Q: What does PBEsol+DMFT give for CrMoIr2 (P2/m) (on the lattice of CrFeIr2)?
A: The largest long-lived d-shell local moment in the paramagnetic state is 0.259 μ_B, the maximum instantaneous local moment of a d shell is 1.971 μ_B and the quasiparticle mass enhancement is 1.167.

Q: What does PET-OMat-S (machine-learned potential) give for Mn2Ag5Ga (Pbam) (remark: not the ground state)?
A: The K$_{0}$ is 86 GPa.

Task: estimate the r²SCAN+rVV10 result for the hexagonal Ta$_{4}$AlC$_{3}$ (0001)/cubic Cu (111) interface, coincidence cell 2.
Answer: work of separation 4.36 J/m^2, minimum interfacial distance 2.53 Å and work function difference (Ta$_{4}$AlC$_{3}$ minus Cu) 0.0267 eV

Task: estimate the r²SCAN+rVV10 shifted to the HSE06 gap result for CaGa$_{2}$I$_{6}$ (R3).
Answer: lowest photon energy with direct absorption coefficient α$_{dir}$ ≥ 1 μm⁻¹ 3.44 eV, calculated absorption threshold measured from the band-gap energy 0.12 eV, lowest photon energy with direct absorption coefficient α$_{dir}$ ≥ 10 μm⁻¹ 3.46 eV, α at 589 nm (direct transitions only) 0.00 per μm and η$_{max}$ of an ideal 0.5 μm thick solar cell (direct transitions only) 1.5 %